LaNiPtGa [R3m, rhombohedral]
functional: GGA-PBEsol
lowest zone-centre optic mode frequency (negative when imaginary): 84.80 1/cm

ScIn2AlN4 [Amm2, orthorhombic]
functional: PET-MAD-S 1.6 (machine-learned potential)
lowest zone-centre optic mode frequency (negative when imaginary): 90.63 1/cm
direction-averaged lattice contribution to the thermal conductivity at 300 K: 59.17 W/(m·K)
average lattice thermal conductivity of the isotopically pure crystal at 300 K: 59.54 W/(m·K)

Sc2CoIn [P4/mmm, tetragonal], -1.5% biaxial strain parallel to (100)
functional: GGA-PBEsol
lowest zone-centre optic mode frequency (negative when imaginary): 107.2 1/cm

Al5P2As2Sb [R3m, rhombohedral], under 1.5 GPa
functional: r²SCAN
lowest zone-centre optic mode frequency (negative when imaginary): 47.81 1/cm

Ca4N2HI [R-3m]
functional: PBE0+SOC
lowest zone-centre optic mode frequency (negative when imaginary): 61.83 1/cm

TaWCu2Rh2 [Imm2]
functional: PET-OMat-S (machine-learned potential)
lowest zone-centre optic mode frequency (negative when imaginary): -61.77 1/cm

ScAs3S6 [R3m, rhombohedral]
functional: r²SCAN+D3(BJ)
lowest zone-centre optic mode frequency (negative when imaginary): -40.85 1/cm

Cu4Si [I4/m, tetragonal], +0.75% uniaxial strain parallel to [001]
functional: HSE
lowest zone-centre optic mode frequency (negative when imaginary): 117.9 1/cm